Calculated properties

Crystal, Space group, Theory, Density [g/cm^3], Energy above the convex hull of competing phases [meV/atom], Cohesive energy per atom [eV per atom]
Na2NiPdF6, No. 146, r2SCAN, 4.29, 18, 3.92